{"formula": "Sc6PdTe2", "sg": "P-62m", "xc": "r²SCAN", "remark": "metallic, and in good metals electrons carry most of the heat", "Pugh's ratio B/G": 2.17, "speed of longitudinal sound waves [km s⁻¹]": 4.89, "transverse elastic wave velocity vt [km s⁻¹]": 2.61, "average acoustic velocity [km s⁻¹]": 2.92, "θD [K]": 309, "minimal lattice thermal conductivity (k_min) [W/m·K]": 0.71}
{"formula": "Ca1 O4 Sr3", "sg": "Pm-3m", "xc": "HSE06", "calculated band gap [eV]": 4.86}
{"formula": "Cu1 Pd1 Sb1 Se3", "sg": "P212121", "xc": "r²SCAN shifted to the HSE06 gap", "n (E ∥ a, λ = 589 nm)": 3.68, "b-axis refractive index at 589 nm": 4.31, "n (E ∥ c, λ = 589 nm)": 4.63}
{"formula": "Cd4 P2 Rb1 Sb1", "sg": "R-3m", "xc": "rev-vdW-DF2", "calculated band gap [eV]": 0.00}
{"formula": "Au3 Rh1 Sn4 Sr2", "sg": "P-4m2", "xc": "r²SCAN", "DOS at EF [per eV per atom]": 0.50}
{"formula": "amorphous Si0.78B0.22O0.89N0.67", "xc": "r²SCAN+rVV10", "remark": "a learned potential made the glass", "harmonic specific heat at 500 K [J/g·K]": 1.01, "harmonic specific heat at 600 K [J/g·K]": 1.09}
{"formula": "O6 Sb1 Sc1 Zn2", "sg": "R3", "case": "uniaxial strain ε = +3.6% along [0001]", "xc": "LDA", "energy difference ΔE with respect to the unstrained lattice [meV/atom]": 8.399, "uniaxial stress (tension positive) [GPa]": 6.981}
{"formula": "Al4 Co1 Pd1 Y2", "sg": "Amm2", "xc": "r²SCAN", "stiffness matrix element C44 [GPa]": 38.8, "stiffness matrix element C55 [GPa]": 58.0, "stiffness matrix element C66 [GPa]": 93.6}